Simulation summary

According to HSE06, Cs2CrTiS4 [Fddd] has a computed minimum direct band gap of 1.73 eV.
At the HSE06 level, NiAlW2O8 [No. 1] shows a high-frequency relative permittivity of 5.41, a refr. index of 2.33, a birefringence magnitude of 0.221, an optical reflectivity at photon energies below Eg of 0.159 and an electronic polarizability volume of 17.6 Å³ per formula unit.
According to r²SCAN, La2MnRh3Ge4 [P-4m2] has a La-5d N(EF) per eV per La atom of 0.69, a La-4f N(EF) per eV per La atom of 0.076, a Mn-3d N(EF) per eV per Mn atom of 0.42, a Rh-4d N(EF) per eV per Rh atom of 0.51, a Ge-4s N(EF) per eV per Ge atom of 0.027 and a Ge-4p N(EF) per eV per Ge atom of 0.27.
At the r²SCAN level, the (10-10) surface plane of ZnTe [No. 186] (3.7 Å slab) shows an E_surf of 0.26 J/m2. Measurements on ZnTe (F-43m) find a surface energy of 0.56 J/m² ((110) face, fracture energy, fracture experiments).